Simulation summary

Within PBE+U, cubic TiPbO3 (Pm-3m) is found to have a volume of the unit cell of 62.61 Å³, a number of atoms in the cell of 5 and a volume per atom of 12.52 Å³.

Within r2SCAN+rVV10, Sr4GeTe2 (Cc) is found to have a volume of the unit cell (28 atoms) of 948.9 Å³.

Within r2SCAN+rVV10, C6HN2OS4 (Fdd2) is found to have a volume of the unit cell (224 atoms) of 3015 Å³.

Within r2SCAN, ScCoRhIn (F-43m) is found to have a volume of the unit cell of 255.4 Å³ and a number of formula units Z of 4.